- RbGdS2 (space group P63/mmc): PBEsol volume of the unit cell (Z = 2) 215.8 Å³
- BrCsH$_{2}$Sn (space group Cm, No. 8): r2SCAN unit-cell volume 300.0 Å³, number of atoms in the cell 10
- Mn$_{2}$O$_{4}$Zn (space group I4$_{1}$/amd, No. 141): revTPSS unit cell volume 303.2 Å³, number of atoms in the cell 28
- CuLi (space group Pm-3m): SevenNet-0 (machine-learned potential) conventional cell volume 25.23 Å³, number of formula units Z 1
- AgAsSe$_{2}$ (space group R$\bar{3}$m, No. 166): AM05 cell volume (hexagonal axes) 247.6 Å³, number of formula units Z 3
- AlB$_{8}$Ni$_{9}$ (space group Cmcm, No. 63): r2SCAN volume of the conventional unit cell (Z = 4) 607.0 Å³
- Mn2PBr (space group R3m): LDA unit cell volume (hexagonal axes, 12 atoms) 220.8 Å³, volume per atom 18.40 Å³
- NaCaSb (space group F-43m): LDA volume of the unit cell (12 atoms) 371.6 Å³, volume per atom 30.97 Å³
- TaCr2AlC2 (space group P63/mmc): r2SCAN unit-cell volume (Z = 2) 141.7 Å³, volume per atom 11.81 Å³
- RuTi (space group R-3m): BEEF-vdW conventional cell volume (hexagonal axes) 88.03 Å³, number of formula units Z 3
- Ag$_{4}$Ga$_{2}$In$_{2}$Mg$_{3}$ (space group P$\bar{3}$m1, No. 164): r2SCAN volume of the conventional unit cell (11 atoms) 221.2 Å³
- Al$_{3}$In$_{2}$N$_{9}$Sc$_{3}$Y (space group P31m, No. 157): PBEsol unit cell volume 195.8 Å³, number of atoms in the cell 18